Computed values

- cubic FeMnTaTi (F-43m): r²SCAN ε″ (interband, 3 eV) 28, ε″ (interband, 5 eV) 20
- rhombohedral ZnAu₂Ba (R-3m): r²SCAN ε″ (interband, 3 eV) 4.1, ε″ (interband, 5 eV) 4.6
- orthorhombic Au₂AgBa₃ (Cmmm): r²SCAN ε″ (interband, 0.5 eV) 10, ε″ (interband, 0.75 eV) 3.3, ε″ (interband, 1 eV) 3.6, ε″ (interband, 1.25 eV) 5.3, ε″ (interband, 1.5 eV) 6.8, ε″ (interband, 2 eV) 5.7
- monoclinic La₅Se₅S₂ (C2/m): r2SCAN+rVV10 ε″ (interband, 0.5 eV) 4.8, ε″ (interband, 0.75 eV) 4.0, ε″ (interband, 1 eV) 3.4, ε″ (interband, 1.25 eV) 1.3, ε″ (interband, 1.5 eV) 0.58, ε″ (interband, 2 eV) 0.71
- K3Zn4F12 (Im-3m): r²SCAN ε″ (interband, 3 eV) 0.00, ε″ (interband, 5 eV) 0.00
- tetragonal Ga₅IrSc (P4/mmm): r²SCAN ε″ (interband, 3 eV) 14, ε″ (interband, 5 eV) 11
- orthorhombic In₂ZnPd₃Zr₃ (Amm2): r²SCAN ε″ (interband, 0.5 eV) 47, ε″ (interband, 0.75 eV) 36, ε″ (interband, 1 eV) 20, ε″ (interband, 1.25 eV) 25, ε″ (interband, 1.5 eV) 31, ε″ (interband, 2 eV) 26
- Ba2PdZn2 (C2/m): r²SCAN ε″ (interband, 3 eV) 6.0, ε″ (interband, 5 eV) 3.0